Computed values

Calculations on erbium vanadium oxide (ErVO₄) [I4₁/a, No. 88] (at 300 K) with r²SCAN yield a median free path (heat carriers) of 35 nm, a median speed (heat carriers) of 3.0 km/s and a median lifetime (heat carriers) of 9.8 ps.
With r²SCAN, we obtain for calcite-type BO₃Sc (at 600 K) a median free path (heat carriers) of 13 nm, a median speed (heat carriers) of 4.3 km/s and a median lifetime (heat carriers) of 2.9 ps.
With r2SCAN+U, we obtain for clinopyroxene CaCoGe₂O₆ (at 300 K) a median free path (heat carriers) of 24 nm, a median speed (heat carriers) of 3.1 km/s and a median lifetime (heat carriers) of 7.4 ps.
With r²SCAN, we obtain for rubidium sodium titanium oxide (RbNaTiO₃) [C2/c, No. 15] (at 600 K) a median free path (heat carriers) of 2.9 nm, a median speed (heat carriers) of 2.9 km/s and a median lifetime (heat carriers) of 1.3 ps.
Calculations on copper magnesium tin sulfide (Cu₂MgSn₃S₈) [R-3m, No. 166] (at 300 K) with r²SCAN yield a median free path (heat carriers) of 88 nm, a median speed (heat carriers) of 2.5 km/s and a median lifetime (heat carriers) of 35 ps.
Calculations on Ba2CrTaO6 [Fm-3m] (at 600 K) with r2SCAN+U yield a median free path (heat carriers) of 25 nm, a median speed (heat carriers) of 3.0 km/s and a median lifetime (heat carriers) of 7.9 ps.
Calculations on FSSr [Cmce, No. 64] (at 300 K) with r²SCAN yield a median free path (heat carriers) of 21 nm, a median speed (heat carriers) of 2.6 km/s and a median lifetime (heat carriers) of 6.9 ps.
Calculations on As₄Cd₂Ge [Pnma, No. 62] (at 300 K) with r²SCAN yield a median free path (heat carriers) of 120 nm, a median speed (heat carriers) of 1.7 km/s and a median lifetime (heat carriers) of 58 ps.